VWCr14 (Cmmm) by r2SCAN => V-site μ_spin magnitude (incl. SOC) 1.66 Bohr magnetons, W-site μ_spin magnitude (incl. SOC) 0.78 Bohr magnetons, net spin moment with SOC 0.25 μB per formula unit
Al3Hf2Mn (R-3m, rhombohedral) by r2SCAN => Mn-site μ_spin magnitude (incl. SOC) 3.24 Bohr magnetons
6H-A Ba3NiO9Sb2 by r2SCAN+U => Ni-site μ_spin magnitude (incl. SOC) 1.73 Bohr magnetons
Bi3Ti4 (I-43d, cubic) by r2SCAN => Ti-site μ_spin magnitude (incl. SOC) 1.07 Bohr magnetons